compound	symmetry	method	K (self-consistent r2SCAN+SOC) [MJ/m³]	self-consistent r2SCAN magnetic anisotropy energy per magnetic atom [meV]
Fe3 Lu1	R3̄m	r2SCAN with spin-orbit coupling, self-consistent	-1.61	-0.202